1. BaLa3Te4 [No. 166]: r2SCAN+rVV10, for the best-conducting or the mean polarisation (remark: above a zero of ε1 at 1.58 eV that is too damped to count) energy of the first plasmon for the polarisation of highest conductivity or averaged over polarisations 10.94 eV
2. HfW3N4 [No. 221]: r2SCAN, for the best-conducting or the mean polarisation (remark: above a zero of ε1 at 4.96 eV that is too damped to count) energy of the first plasmon for the polarisation of highest conductivity or averaged over polarisations 19.73 eV
3. Sr3Sn5O12 [No. 230]: r2SCAN, for the best-conducting or the mean polarisation energy of the first plasmon for the polarisation of highest conductivity or averaged over polarisations 1.48 eV
4. Mg5Cd2Ga [I4/mcm]: r2SCAN, for the best-conducting or the mean polarisation energy of the first plasmon for the polarisation of highest conductivity or averaged over polarisations 11.67 eV
5. PrPtSb [No. 186]: r2SCAN, for the best-conducting or the mean polarisation (remark: above a zero of ε1 at 0.35 eV that is too damped to count) energy of the first plasmon for the polarisation of highest conductivity or averaged over polarisations 13.65 eV
6. CaYSi2 [No. 59]: r2SCAN, for the best-conducting or the mean polarisation (remark: above a zero of ε1 at 1.45 eV that is too damped to count) energy of the first plasmon for the polarisation of highest conductivity or averaged over polarisations 14.07 eV
7. V2AlC MAX phase: r2SCAN, for the best-conducting or the mean polarisation (remark: above a zero of ε1 at 1.59 eV that is too damped to count) energy of the first plasmon for the polarisation of highest conductivity or averaged over polarisations 13.40 eV
8. Ag2Te3 [No. 43]: r2SCAN+rVV10, for the best-conducting or the mean polarisation (remark: above a zero of ε1 at 0.25 eV that is too damped to count) energy of the first plasmon for the polarisation of highest conductivity or averaged over polarisations 14.61 eV
9. InHf3N2 [P63/mmc]: r2SCAN, for the best-conducting or the mean polarisation (remark: above a zero of ε1 at 0.59 eV that is too damped to count) energy of the first plasmon for the polarisation of highest conductivity or averaged over polarisations 15.11 eV
10. LiY2S3 [No. 12]: r2SCAN, for the best-conducting or the mean polarisation energy of the first plasmon for the polarisation of highest conductivity or averaged over polarisations 1.74 eV
11. Pt5InP [No. 123]: r2SCAN, for the best-conducting or the mean polarisation (remark: above a zero of ε1 at 0.52 eV that is too damped to count) energy of the first plasmon for the polarisation of highest conductivity or averaged over polarisations 17.41 eV
12. ScAl5N5 [No. 156]: r2SCAN, for the best-conducting or the mean polarisation (remark: above a zero of ε1 at 1.20 eV that is too damped to count) energy of the first plasmon for the polarisation of highest conductivity or averaged over polarisations 20.87 eV